DFT results

formula, symmetry, functional, result
Zn4Cd2Te5Se, Cm, PET-MAD-S 1.6 (machine-learned potential), G_Hill 19.75 GPa; Young's modulus (Voigt–Reuss–Hill average) 51.67 GPa; maximum phonon frequency at Γ (simulation cell) 190.2 cm^-1; energy relative to the composition-weighted average of Cd6Te5Se and Zn6Te5Se in their Cm forms 12.05 meV atom⁻¹; VRH Poisson's ratio 0.308; aggregate compressional wave velocity VP 3.557 km s⁻¹
MoNi3Ag4, R3m, EAM (force field), G_Hill 38.20 GPa; Young's modulus (Voigt–Reuss–Hill average) 103.7 GPa; second-order elastic constant C11 182.5 GPa; second-order elastic constant C12 94.15 GPa; second-order elastic constant C13 83.13 GPa; second-order elastic constant C33 210.1 GPa
LaPrSc2Pt4Ge4, C2/m, MACE-MPA-0 (machine-learned potential), G_Hill 40.01 GPa; Young's modulus (Voigt–Reuss–Hill average) 105.9 GPa; maximum phonon frequency at Γ (simulation cell) 239.5 cm^-1; energy relative to the composition-weighted average of LaScPt2Ge2 and PrScPt2Ge2 in their P-3m1 forms 0.726 meV atom⁻¹; VRH Poisson's ratio 0.323; aggregate compressional wave velocity VP 3.940 km s⁻¹
YNi2Si2, I4/mmm, PET-OMAD-S (machine-learned potential), G_Hill 67.80 GPa; Young's modulus (Voigt–Reuss–Hill average) 174.8 GPa; second-order elastic constant C11 228.9 GPa; second-order elastic constant C12 69.54 GPa; second-order elastic constant C13 107.4 GPa; second-order elastic constant C33 217.6 GPa
MgZrTiO5, Cmc21, PBEsol, G_Hill 64.81 GPa; Young's modulus (Voigt–Reuss–Hill average) 171.0 GPa; maximum phonon frequency at Γ (simulation cell) 742.1 cm^-1; energy relative to the composition-weighted average of MgTi2O5 and MgZr2O5 in their Cmcm forms 14.02 meV atom⁻¹; VRH Poisson's ratio 0.319; aggregate compressional wave velocity VP 7.714 km s⁻¹
ZnCdHg2Te4, P-42m, vdW-DF3-opt2, G_Hill 13.58 GPa; Young's modulus (Voigt–Reuss–Hill average) 36.65 GPa; second-order elastic constant C11 51.32 GPa; second-order elastic constant C12 35.28 GPa; second-order elastic constant C13 35.01 GPa; second-order elastic constant C33 51.07 GPa
InGaB2As3Sb, Cm, PET-OMAD-S (machine-learned potential), G_Hill 41.56 GPa; Young's modulus (Voigt–Reuss–Hill average) 106.1 GPa; maximum phonon frequency at Γ (simulation cell) 596.1 cm^-1; energy relative to the composition-weighted average of In2B2As3Sb and Ga2B2As3Sb in their Cm forms 0.387 meV atom⁻¹; VRH Poisson's ratio 0.277; empirically predicted hardness HV 6.275 GPa
RbPN2, Fd-3m, GAM, G_Hill 120.0 GPa; Young's modulus (Voigt–Reuss–Hill average) 293.6 GPa; second-order elastic constant C11 276.4 GPa; second-order elastic constant C12 127.2 GPa; second-order elastic constant C44 165.1 GPa